Al2GaZn4Au3Li10As10 [C2] was studied in DFT-HSE06, where its volume of the conventional unit cell (60 atoms) equals 1061 Å³ and its volume per atom equals 17.68 Å³.

GaCoMn2 [P4122] was studied in DFT-r2SCAN, where its unit-cell volume (Z = 4) equals 209.3 Å³.

Within DFT-PBEsol, BaZrO3 [Imma] is found to have a conventional cell volume of 294.4 Å³ and a number of atoms in the cell of 20.

ZnPb2O2I2 [C2/m] was studied in rVV10, where its conventional cell volume equals 349.6 Å³ and its number of atoms in the cell equals 14.

VSe (vanadium monoselenide) [Pnma] was studied in SevenNet-l3i5 (machine-learned potential), where its cell volume V equals 127.2 Å³ and its number of formula units Z equals 4.

Within DFT-r2SCAN, L21 InAu2Yb is found to have a unit cell volume (Z = 4) of 334.9 Å³ and a volume per atom of 20.93 Å³.

cubic cesium tin chloride [Pm-3m] was studied in PBE+D3, where its cell volume equals 172.2 Å³ and its number of formula units Z equals 1.

Within r2SCAN+rVV10, PtAg2Br8 [C2/m] is found to have a unit cell volume (22 atoms) of 683.3 Å³.

NiMnO4H2 [P21/c] was studied in r2SCAN+rVV10, where its volume of the conventional unit cell (Z = 2) equals 119.4 Å³.

SnIrNb6 [Pm-3] was studied in DFT-r2SCAN, where its volume of the unit cell equals 142.4 Å³ and its number of atoms in the cell equals 8.

Within rev-vdW-DF2, Sn3WS3Se5 [P3m1] is found to have a unit cell volume of 283.7 Å³ and a number of formula units Z of 1.

Within PET-OMat-S (machine-learned potential), C16 Zr2Ni [I4/mcm] is found to have a conventional cell volume (12 atoms) of 221.4 Å³.